Simulation summary

compound, space group, theory, net magnetic moment [μB/formula unit]
tetragonal Al4Co5Si, "P4/mmm, No. 123", PBEsol+SOC, 1.06